Calculated properties

- serrabrancaite (MnPO₄·H₂O): r²SCAN modulus of rigidity (G) 41 GPa, E 103 GPa
- BPSe₄ in No. 82: r2SCAN+rVV10 modulus of rigidity (G) 24 GPa, E 59 GPa